Calculated properties

## Fe2CoPtB2 (Fmm2, #42)
DFT-r2SCAN results
remark: another spin order may be lower
net moment per formula unit: 6.31 μB

## LaFe (R-3m, #166)
DFT-HSE06 results
remark: doubtful: the result may owe much to the strain of another method's geometry; other calculations of this phase find no net moment
net moment per formula unit: 2.23 μB

## TiPtZn2 (F-43m, #216)
DFT-r2SCAN results
net moment per formula unit: 0.00 μB

## TlAgTe (R-3m)
r²SCAN+rVV10 results
net moment per formula unit: 0.00 μB

## LaInI (P-3m1)
vdW-DF-cx results
net moment per formula unit: 0.00 μB

## LuCuS2 (Cm)
DFT-r2SCAN results
net moment per formula unit: 0.00 μB

## CuMoS3 (Pmc21, #26)
DFT-r2SCAN results
net moment per formula unit: 0.00 μB

## Ca7Al (P4/mmm)
DFT-r2SCAN results
net moment per formula unit: 0.00 μB

## Co3Ag2Ni3 (P3m1, #156)
r²SCAN+rVV10 results
remark: another spin order may be lower
net moment per formula unit: 7.85 μB

## GeAs2O7 (P-1)
DFT-r2SCAN results
net moment per formula unit: 0.00 μB

## Sc2ZnN (P4/nmm)
DFT-r2SCAN results
net moment per formula unit: 1.1 μB

## Fe3TiO6 (P1, #1)
r²SCAN+U results
net moment per formula unit: 0.00 μB

## RaPd2 (Fd-3m)
DFT-r2SCAN results
net moment per formula unit: 0.00 μB

## Mo5B2P (I4/mcm, #140)
DFT-PBE results
net moment per formula unit: 0.00 μB

## TlAg5Se3 (P4/nbm, #125)
DFT-r2SCAN results
net moment per formula unit: 0.00 μB

## CoTe (P4/nmm, #129)
r²SCAN+rVV10 results
net moment per formula unit: 0.00 μB

## Rb4KAg3F12 (I4/mmm, #139)
DFT-r2SCAN results
net moment per formula unit: 0.00 μB

## MoPtS3Se (Pm, #6)
optB88-vdW results
net moment per formula unit: 0.08 μB

## Th3B2C3 (P2/m, #10)
DFT-PBEsol results
net moment per formula unit: 0.00 μB

## Rb2NaNi2F7 (I4/mmm, #139)
r²SCAN+U results
net moment per formula unit: 0.00 μB

## Sr4SiI4 (C2/m, #12)
r²SCAN+rVV10 results
net moment per formula unit: 0.00 μB

## Sm2Cu2Tl (Cmmm, #65)
DFT-r2SCAN results
remark: 4f moments left out
net moment per formula unit: 0.00 μB

## NiAmAtO6 (P312, #149)
r²SCAN+U results
net moment per formula unit: 6.00 μB

## Ni3AgCu4 (Pmm2, #25)
DFT-PBEsol results
net moment per formula unit: 0.37 μB

## Gd2SCl4 (C2/c, #15)
DFT-r2SCAN results
net moment per formula unit: 0.00 μB

## Pd5Te4 (P2, #3)
r²SCAN+rVV10 results
net moment per formula unit: 0.00 μB

## spinel MnIn2O4
DFT (LDA) results
remark: not the ground state
net moment per formula unit: 5.00 μB

## Li2CaMg2HfN4 (P-3m1, #164)
r²SCAN+rVV10 results
net moment per formula unit: 0.00 μB

## Os3Sb2As4 (P21/c, #14)
DFT-r2SCAN results
net moment per formula unit: 0.00 μB

## LaLu3O6 (P63/m, #176)
r²SCANh results
net moment per formula unit: 0.00 μB

## CsGaO2 (Fd-3m, #227)
DFT-HSE06 results
net moment per formula unit: 0.00 μB

## GaAl3N4 (P-43m)
DFT-r2SCAN results
net moment per formula unit: 0.00 μB